First-principles data

## orthorhombic tridymite (silica) (space group C2221)
non-SCC DFTB (tight binding) results
conventional cell volume (Z = 8): 333.8 Å³
volume per atom: 13.91 Å³

## ordered BaIrAl3.5In0.5 (space group P2/m)
r2SCAN results
conventional cell volume (12 atoms): 267.9 Å³
volume per atom: 22.32 Å³

## HgMnSeTe (space group P3m1)
PBEsol results
conventional cell volume: 235.7 Å³
number of atoms in the cell: 8

## LaTlSe2 (space group R-3m)
MACE-MPA-0 (machine-learned potential) results
conventional cell volume (hexagonal axes, 12 atoms): 396.8 Å³